Ni-Mn compound Ni₅Mn₃ [I4/mmm]
functional: LDA
remark: another spin order may be lower
net magnetic moment per f.u.: 12.56 Bohr magnetons

Zr₃C₂Sb [P6₃/mmc]
functional: r²SCAN
net magnetic moment per f.u.: 0.00 Bohr magnetons

CuTe₂Cl [Pcca]
functional: optB86b-vdW
net magnetic moment per f.u.: 0.00 Bohr magnetons

La₂BeSiO₂ [P6₃/mmc]
functional: r²SCAN
net magnetic moment per f.u.: 0.00 Bohr magnetons

Sr₄CuO₅ (strontium copper oxide) [I4/m]
functional: HSE06
remark: another spin order may be lower
net magnetic moment per f.u.: 1.0 Bohr magnetons

Gd2Ge2O7 [P1]
functional: r²SCAN
net magnetic moment per f.u.: 0.00 Bohr magnetons

Ta2Co3Ir [R-3m]
functional: PBEsol
remark: another spin order may be lower
net magnetic moment per f.u.: 1.44 Bohr magnetons

Na₂MnSnI₆ (sodium manganese tin iodide) [R3]
functional: LDA
remark: other calculations of this phase find no net moment
net magnetic moment per f.u.: 5.0 Bohr magnetons

tetragonal LaC2 [I4/mmm]
functional: r²SCAN
net magnetic moment per f.u.: 0.00 Bohr magnetons

BaMnSO [P2₁/m]
functional: PBEsol
net magnetic moment per f.u.: 0.00 Bohr magnetons

oP10-chromium tetraboride
functional: r2SCAN+rVV10
net magnetic moment per f.u.: 0.00 Bohr magnetons

double perovskite Ba₂MgMoO₆
functional: r2SCAN+U
net magnetic moment per f.u.: 0.00 Bohr magnetons